Task: estimate the r2SCAN result for Hf5MnCo6 [Immm, #71].
Answer: theoretical band gap with spin-orbit coupling 0.00 eV

Q: What does r2SCAN+rVV10 give for C2H4LiO5P [P21/c]?
A: The electrons per atom (filled shells, O 2p) is 4.9 and the band centre from the valence band top (filled shells, O 2p) is -2.82 eV.

Task: estimate the HSE06 result for N on the O site in indium gallium zinc oxide (ZnInGaO4) [R3m, #160] (3a position with (x, y, z) = (0, 0, 0.1)).
Answer: zero phonon line (hole capture at charge -1) 2.29 eV, relaxation energy (hole capture at charge -1) 0.96 eV, mean phonon energy (hole capture at charge -1) 53 meV, lower bound on the Huang Rhys factor (hole capture at charge -1) 18.0, classical barrier to nonradiative capture (hole capture at charge -1) 0.47 eV and emission peak if radiative (hole capture at charge -1) 1.34 eV

Q: What does r2SCAN shifted to the HSE06 gap give for Li7N2At [R3m, #160]?
A: The theoretical onset above band gap is 0.10 eV, the onset of direct absorption at 10 per μm is 3.44 eV, the direct absorption at 589 nm is 0.00 per μm and the efficiency of an ideal solar cell 0.5 μm thick by direct absorption is 11.3 %.

Q: What does r2SCAN give for BaCaAuZn [Amm2, #38]?
A: The bulk modulus is 30 GPa.

Q: What does r2SCAN give for Co2AlSi2 [P-3m1, #164] (+1.5% biaxial strain in (10-10), no Poisson relaxation)?
A: The density of states within about 0.2 eV of the Fermi level is 0.292 states/eV per atom, the energy relative to the unstrained cell is 8.213 meV/atom and the mean in-plane stress, positive in tension is 6.999 GPa.

Q: What does r2SCAN+U+rVV10 give for TiVBr6 [P-31m, #162]?
A: The distance to the next valence band of its spin is 0.00 eV.

Q: What does HSE06 give for GaAlS3 [Cc, #9] (+0.5% strain applied along the [001] axis)?
A: The theoretical band gap is 3.35 eV.